Computed values

Mn1 O1 S1 Zn1 in P3m1, trigonal was studied in DFT (PBE) (remark: another spin order may be lower), where its magnetic moment equals 5.0 μB per formula unit. Al2 Hf1 Mn4 Mo1 in P4/mmm, tetragonal was studied in r2SCAN meta-GGA, where its magnetic moment equals 11.09 μB per formula unit. Within DFT (PBEsol), Cu3 Te4 Ti1 in P-43m, cubic is found to have a magnetic moment of 0.00 μB per formula unit. B2 Mo1 Ti1 in Pmc2_1, orthorhombic was studied in r2SCAN meta-GGA, where its magnetic moment equals 0.00 μB per formula unit.